formula & space group & system & method & remark & result \\
\hline
MoP$_2$(111) (Cmc2$_1$) grown on AgGaS$_2$(101) (I-42d) & - & - & r2SCAN+rVV10 & - & minimum interfacial distance 2.43 Å; interfacial dipole shift -0.05 eV \\
C$_4$H$_4$Al$_2$Br$_6$N$_2$ & P2$_1$/c & - & r2SCAN+rVV10 & - & number of electrons in occupied 1s states per H atom 0.6; normalized first moment of the occupied H 1s projected density of states about the VBM -6.10 eV; number of electrons in occupied 4p states per Br atom 5.4; normalized first moment of the occupied Br 4p projected density of states about the VBM -1.17 eV \\
rhombohedral LaAlO$_3$ & - & Ca$_\text{La}$–Vac$_\text{La}$ & HSE06 & the host may rearrange around Ca_La–v_La(0) & pairing energy (positive = bound) for neutral defects 1.25 eV \\
palladium tin silicide (Pd$_5$SnSi) & P4/mmm & (001)-oriented surface, terminated by 2 Pd over Si & r²SCAN & - & work function Φ 4.77 eV \\
intermetallic BaMgIrZn$_2$ & P4/mmm & - & r²SCAN & - & EFG V$_{zz}$ (Ba) -1.73 ×10²¹ V/m²; η of the EFG at Ba 0.00; Ba quadrupolar coupling constant C$_Q$ (absolute value) 9.86 MHz; position of the highest-frequency peak in the barium NQR spectrum 4.93 MHz; EFG V$_{zz}$ (Mg) -4.63 ×10²¹ V/m²; η of the EFG at Mg 0.00 \\
intermetallic HfTiMoZn & F-43m & - & PBEsol & - & formation energy from the elements -0.11 eV per atom \\
vertical BiTeCl/WSi$_2$N$_4$ heterostructure of monolayers & - & - & r2SCAN+rVV10 & unreliable, as it has next to no gap & interface binding energy 13.7 meV/Å^2; interlayer distance 3.22 Å; dipole-induced potential step at the interface 0.0621 eV \\
C$_5$H$_{13}$ClN$_2$O & P2$_1$ & - & HSE06 & - & theoretical energy band gap 6.75 eV \\